{"formula": "Cu4PdSm", "sg": "#160", "xc": "BEEF-vdW", "volume of the unit cell (hexagonal axes) [Å³]": 290.7, "number of atoms in the cell": 18}
{"formula": "BaSrCdB2O6", "sg": "Cm", "xc": "HSE06", "volume of the unit cell [Å³]": 288.5, "number of atoms in the cell": 22}